DFT results

Q: What does HSE06 with spin–orbit coupling give for valence-band holes in ReP$_3$ (Pnma, #62)?
A: The S (600 K, doping 1e+18 cm⁻³) is 194 μV K⁻¹, the S (600 K, doping 1e+19 cm⁻³) is 311 μV K⁻¹, the S (600 K, doping 1e+20 cm⁻³) is 167 μV K⁻¹ and the S (600 K, doping 1e+21 cm⁻³) is 73 μV K⁻¹.

Task: estimate the HSE06 with spin–orbit coupling result for valence-band holes in MgSiO$_3$ post-perovskite (Cmcm, #63).
Answer: S (600 K, doping 1e+18 cm⁻³) 852 μV K⁻¹, S (600 K, doping 1e+19 cm⁻³) 654 μV K⁻¹, S (600 K, doping 1e+20 cm⁻³) 456 μV K⁻¹ and S (600 K, doping 1e+21 cm⁻³) 264 μV K⁻¹

Task: estimate the HSE06 with spin–orbit coupling result for holes in Li5GaS4 (P21/m).
Answer: S (600 K, doping 1e+18 cm⁻³) 611 μV K⁻¹, S (600 K, doping 1e+19 cm⁻³) 413 μV K⁻¹, S (600 K, doping 1e+20 cm⁻³) 223 μV K⁻¹ and S (600 K, doping 1e+21 cm⁻³) 92 μV K⁻¹

Task: estimate the r2SCAN with spin–orbit coupling result for valence-band holes in SrGa$_4$O$_7$ (Pmn2$_1$, #31) (remark: The holes are so heavy that they may hop rather than move in bands, which the calculation assumes).
Answer: S (600 K, doping 1e+18 cm⁻³) 790 μV K⁻¹, S (600 K, doping 1e+19 cm⁻³) 591 μV K⁻¹, S (600 K, doping 1e+20 cm⁻³) 392 μV K⁻¹ and S (600 K, doping 1e+21 cm⁻³) 191 μV K⁻¹

Q: What does r2SCAN with spin–orbit coupling give for n-type conduction in FeSi-type OsSi (P2$_1$3, #198) (remark: The undoped crystal's own electrons and holes change the coefficient by 10 μV/K or more up to 10¹⁸ per cm³ at 300 K, up to 10²⁰ at 600 K and up to 10²¹ at 900 K, and the second set's often at heavier doping and lower temperature too. Those values, of which some even have their sign reversed, hang on the gap, and on giving electrons and holes the same relaxation time. HSE06 gives these bands a gap of 0.77 eV)?
A: The S (600 K, doping 1e+18 cm⁻³) is 52 μV K⁻¹, the S (600 K, doping 1e+19 cm⁻³) is -17 μV K⁻¹, the S (600 K, doping 1e+20 cm⁻³) is -307 μV K⁻¹ and the S (600 K, doping 1e+21 cm⁻³) is -190 μV K⁻¹.

Task: estimate the HSE06 with spin–orbit coupling result for valence-band holes in CaGeSe$_2$ (Pm, #6).
Answer: S (600 K, doping 1e+18 cm⁻³) 496 μV K⁻¹, S (600 K, doping 1e+19 cm⁻³) 308 μV K⁻¹, S (600 K, doping 1e+20 cm⁻³) 166 μV K⁻¹ and S (600 K, doping 1e+21 cm⁻³) 67 μV K⁻¹

Q: What does HSE06 with spin–orbit coupling give for mobile electrons in double perovskite Ba2MgUO6 (remark: The electrons are so heavy that they may hop rather than move in bands, which the calculation assumes)?
A: The S (600 K, doping 1e+18 cm⁻³) is -821 μV K⁻¹, the S (600 K, doping 1e+19 cm⁻³) is -623 μV K⁻¹, the S (600 K, doping 1e+20 cm⁻³) is -424 μV K⁻¹ and the S (600 K, doping 1e+21 cm⁻³) is -220 μV K⁻¹.

Q: What does HSE06 with spin–orbit coupling give for n-type conduction in BaSrZnAs$_2$ (Cmc2$_1$, #36)?
A: The S (600 K, doping 1e+18 cm⁻³) is -495 μV K⁻¹, the S (600 K, doping 1e+19 cm⁻³) is -301 μV K⁻¹ and the S (600 K, doping 1e+20 cm⁻³) is -127 μV K⁻¹.